{"compound": "orthorhombic CuZnO2", "space_group": "Pna2_1", "method": "r2SCAN+U", "remark": "the magnetic order is undecided", "net magnetization [μB per atom]": 0.25}
{"compound": "monoclinic RbAg2F5", "space_group": "C2/c", "method": "r2SCAN meta-GGA", "net magnetization [μB per atom]": 0.00}